{"formula": "LiHgGaF6 (lithium mercury gallium fluoride)", "sg": "P-31c, #163", "xc": "DFT-r2SCAN", "occupation n_2p per F atom": 5.7, "fluorine 2p band centre (filled states only, valence band top at zero) [eV]": -2.25}
{"formula": "CeV3(BO3)4", "sg": "R32", "xc": "r2SCAN+U", "occupation n_2p per B atom": 1.0, "boron 2p band centre (filled states only, valence band top at zero) [eV]": -6.82, "occupation n_2p per O atom": 4.9, "oxygen 2p band centre (filled states only, valence band top at zero) [eV]": -5.15}